Computed values

DFT (r2SCAN) gives La3AuC in P21/m, no. 11 a volume of the unit cell (10 atoms) of 275.5 Å³. PET-OMat-S (machine-learned potential) gives Sc4GaN5 in Immm, no. 71 a unit cell volume of 224.7 Å³ and a number of formula units Z of 2. DFT-PBEsol gives Pt2CuAl in Cmmm a cell volume V of 109.3 Å³ and a number of formula units Z of 2. HISS predicts that CrPt2Cd in P4/mmm has a unit cell volume (4 atoms) of 63.17 Å³ and a volume per atom of 15.79 Å³.